CoIr7 (No. 225), neutral V_Ir defect, 24d site (0, 0.25, 0.25), Ir-rich conditions by r2SCAN -> E_f 2.11 eV
B-Ta2O5 (No. 15), neutral O_i defect, in the tantalum-rich limit, using a cell of 28 atoms by SCAN (remark: doubtful: it includes the strain energy of another functional's geometry) -> E_f 6.14 eV
SrSnO3 (No. 20), neutral V_Sr defect (5-fold site), supercell size: 40 atoms, reference: pure elements by PBEsol -> E_f 9.03 eV
Sc5Hf3N8 (R-3m), neutral N vacancy, N-rich by r2SCAN -> E_f 4.53 eV
CdZnSe2 (C2), neutral Zn interstitial, 36-atom cell, from the pure elements by HSE06 (remark: doubtful: it includes the strain energy of another functional's geometry) -> E_f 2.53 eV
SnSSe (No. 186), neutral V_Se defect, supercell size: 24 atoms, reference: pure elements by r2SCAN-L (remark: doubtful: it includes the strain energy of another functional's geometry) -> E_f 1.39 eV
Ba2TiNbO6 (No. 225), neutral H_i defect, supercell size: 30 atoms, reference: pure elements by MS-B86bl (remark: doubtful: it includes the strain energy of another functional's geometry) -> E_f 2.22 eV
AlB2-type YB2 (P6/mmm), neutral B vacancy, B-rich by r2SCAN -> E_f 2.41 eV
La2Pd3AuAs4 (No. 115), neutral V_As defect (site 3 of 3), supercell size: 30 atoms, reference: pure elements by optPBE-vdW (remark: doubtful: it includes the strain energy of another functional's geometry) -> E_f 1.05 eV
InAsSe3 (No. 36), neutral V_Se defect, μ_Se at the Se-rich limit by HSE06+D3 -> E_f 2.18 eV
Ti8Ru3Pd (P4/mmm), neutral Ti-on-Ru antisite (site 1 of 2), 48-atom cell, from the pure elements by PET-MAD-S 1.6 (machine-learned potential) -> E_f 2.29 eV
Y5Ru2Au (No. 69), neutral Y_Ru defect (site 2 of 2), supercell size: 32 atoms, reference: pure elements by MS1 (remark: doubtful: it includes the strain energy of another functional's geometry) -> E_f 2.67 eV
Ag2CdSiSeTe3 (No. 8), neutral Te_Se defect, supercell size: 32 atoms, reference: pure elements by mBEEF (remark: doubtful: it includes the strain energy of another functional's geometry) -> E_f 0.28 eV
Cs5U2S4ICl8 (No. 71), neutral V_S defect, μ_S at the S-rich limit by r2SCAN+rVV10 -> E_f 0.51 eV
Cr5MnSi2 (No. 115), neutral Cr_Si defect, supercell size: 32 atoms, reference: pure elements by WC (remark: doubtful: it includes the strain energy of another functional's geometry) -> E_f 2.12 eV
Mg5Te4S (No. 119), neutral V_S defect, μ_S at the S-rich limit by r2SCAN+rVV10 -> E_f 4.73 eV
Ta6Mo5Co (No. 71), neutral V_Mo defect (site 3 of 3), supercell size: 24 atoms, reference: pure elements by SevenNet-l3i5 (machine-learned potential) -> E_f 2.62 eV
SnGeSSe (No. 6), neutral V_Sn defect (site 3 of 4), supercell size: 32 atoms, reference: pure elements by PET-OMat-S (machine-learned potential) (remark: doubtful: it includes the strain energy of another functional's geometry) -> E_f 1.68 eV
RbKSn2Bi2 (No. 156), neutral Bi_i defect, supercell size: 24 atoms, reference: pure elements by r2SCAN+rVV10 -> E_f 1.47 eV
Mg3Cd2HgTe6 (No. 8), neutral V_Te defect (site 3 of 6), supercell size: 36 atoms, reference: pure elements by N12 -> E_f 1.79 eV
MgCdS2 (No. 156), neutral Mg_i defect, supercell size: 32 atoms, reference: pure elements by PBEsol+D3(BJ) -> E_f 1.27 eV
Si4C3Ge (No. 6), neutral V_Ge defect (site 2 of 2), supercell size: 32 atoms, reference: pure elements by SCAN (remark: doubtful: it includes the strain energy of another functional's geometry) -> E_f 0.10 eV
NaLuRuH6 (No. 216), neutral V_Na defect, supercell size: 36 atoms, reference: pure elements by BLYP (remark: doubtful: it includes the strain energy of another functional's geometry) -> E_f 3.05 eV
HfCuZn (No. 187), neutral Cu_Hf defect, supercell size: 36 atoms, reference: pure elements by r2SCAN+SOC (remark: doubtful: it includes the strain energy of another functional's geometry) -> E_f 1.26 eV
MgZrPdAg (F-43m), neutral Ag-on-Zr antisite, 32-atom cell, from the pure elements by r2SCAN+D3(BJ) -> E_f 0.87 eV
LaSc3Zn4 (No. 123), neutral V_Sc defect (site 2 of 3), supercell size: 32 atoms, reference: pure elements by PET-OMat-S (machine-learned potential) -> E_f 1.41 eV
Li4Ta3NbO12 (No. 146), neutral V_Li defect, 3a site (0, 0, 0.25), Li-rich conditions by r2SCAN -> E_f 5.52 eV
GeSi5 (No. 186), neutral V_Si defect (site 3 of 5), in the germanium-rich limit, using a cell of 48 atoms by PBEsol (remark: doubtful: the cell, or its vacuum, may be too small for this result) -> E_f 2.61 eV
YRhGe2 (Immm), neutral Rh vacancy, Rh-rich by r2SCAN -> E_f 2.56 eV
A15 Mo3Ge (No. 223), neutral V_Ge defect, μ_Ge at the Ge-rich limit by r2SCAN -> E_f 2.98 eV
In2GaPSb2 (I-4m2), neutral Ga-on-Sb antisite, 30-atom cell, from the pure elements by PBEsol -> E_f 1.11 eV
LaZnGa3 (I4mm), neutral Ga-on-Zn antisite, 25-atom cell, from the pure elements by r2SCAN -> E_f 0.07 eV